Calculated properties

compound	space group	method	remark	result
SnGeSi2O8	C2	rigid-ion Morse (force field)	-	unit cell volume 468.6 Å³; number of atoms in the cell 24
tetragonal aluminium orthophosphate (AlPO4)	P-4m2	DFT (r2SCAN)	-	conventional cell volume 250.1 Å³; number of formula units Z 4
monoclinic Al4CoNiPt4Ti2	Cm	EAM (force field)	-	unit cell volume 357.6 Å³; number of atoms in the cell 24; volume per atom 14.90 Å³
orthorhombic Ba2Si3	Imm2	MACE-MPA-0 (machine-learned potential)	-	conventional cell volume 302.8 Å³; number of atoms in the cell 10
tetragonal O2Sb2Se	I4/mmm	BEEF-vdW	-	unit cell volume 177.0 Å³; number of atoms in the cell 10
trigonal Cl3K2Rb	P-3m1	mBEEF	-	unit cell volume 200.7 Å³; number of atoms in the cell 6
orthorhombic CHf2N3Ta2	Pmmm	PET-MAD-S 1.6 (machine-learned potential)	-	volume of the unit cell (Z = 1) 90.90 Å³; volume per atom 11.36 Å³
monoclinic As2Ga5N2Sb	Cm	DFT (PBEsol)	-	unit-cell volume 366.0 Å³; number of formula units Z 2; volume per atom 18.30 Å³
HfNbMoZn	P4mm	DFT (r2SCAN)	-	volume of the conventional unit cell 68.92 Å³; number of atoms in the cell 4; volume per atom 17.23 Å³
orthorhombic Ir2MoTi3	Cmmm	DFT (r2SCAN)	-	unit cell volume 179.5 Å³; number of atoms in the cell 12
WC-type NbN	P-6m2	DFT (PBE)	-	unit cell volume 21.73 Å³; number of formula units Z 1; volume per atom 10.87 Å³
CuNi2InSb	P3m1	vdW-DF-cx	-	conventional cell volume (Z = 1) 78.70 Å³
monoclinic Hg2S3SeZn2	Pm	Stillinger-Weber (force field)	-	cell volume V 184.4 Å³; number of formula units Z 1
trigonal Cl2NTb2	P-3m1	r2SCAN+D4	-	unit cell volume 104.0 Å³; number of formula units Z 1; volume per atom 20.80 Å³
rhombohedral Fe8Hf3V	R3m	PET-OMat-S (machine-learned potential)	-	unit cell volume (hexagonal axes) 488.2 Å³; number of formula units Z 3
triclinic Ag3NaO24Ru2S6	P-1	r2SCAN+U	-	unit cell volume (Z = 1) 468.0 Å³
orthorhombic FeMnNi2	Pmmm	DFT (PBEsol)	-	cell volume V 43.32 Å³; number of formula units Z 1; volume per atom 10.83 Å³
zinc blende aluminum monophosphide	-	DFT (PBE)	-	unit cell volume 166.9 Å³; number of formula units Z 4; volume per atom 20.86 Å³
D022 vanadium trialuminide	I4/mmm	MACE-MPA-0 (machine-learned potential)	-	cell volume V (Z = 2) 113.8 Å³
MgSe4Y2 spinel	-	DFT (PBE)	-	unit cell volume (56 atoms) 1590 Å³; volume per atom 28.40 Å³
hexagonal Al2SeTe	P-6m2	DFT-LDA	-	volume of the conventional unit cell 216.4 Å³; number of formula units Z 2
LaAu2Al	R-3m	mBEEF	-	volume of the conventional unit cell (hexagonal axes, Z = 3) 267.3 Å³; volume per atom 22.27 Å³
SrGa2O4	Pmmn	DFT (r2SCAN)	-	cell volume V 354.5 Å³; number of formula units Z 4; volume per atom 12.66 Å³
tetragonal Al4Nb5TiW2	I4mm	MACE-MPA-0 (machine-learned potential)	-	cell volume (24 atoms) 401.4 Å³; volume per atom 16.73 Å³
tetragonal NbO10Ta2V	P-4m2	PET-OMAD-S (machine-learned potential)	-	unit cell volume 190.7 Å³; number of atoms in the cell 14; volume per atom 13.62 Å³
trigonal CdPbTe2	P3m1	rSCAN	-	volume of the unit cell (4 atoms) 163.1 Å³
tetragonal La4Mg	I4/m	DFT (r2SCAN)	-	unit cell volume (10 atoms) 341.7 Å³
rhombohedral AlMgO4Sc	R3m	DFT (r2SCAN)	-	unit cell volume (hexagonal axes, 21 atoms) 225.8 Å³; volume per atom 10.75 Å³
alpha-diiron trioxide	-	DFT (PBEsol)	doubtful: the run may have ended in a false, metastable or unconverged electronic or spin state	unit cell volume (hexagonal axes) 252.1 Å³; number of formula units Z 6; volume per atom 8.403 Å³
trigonal Al4Co3Ni4	P3m1	DFT-LDA	-	unit-cell volume 125.0 Å³; number of formula units Z 1; volume per atom 11.36 Å³
trigonal Hg6SSe4Te	P3m1	MACE-MPA-0 (machine-learned potential)	-	volume of the conventional unit cell (12 atoms) 376.7 Å³; volume per atom 31.39 Å³
orthorhombic Cd2STe2Zn	Imm2	Stillinger-Weber (force field)	-	unit cell volume 345.2 Å³; number of formula units Z 2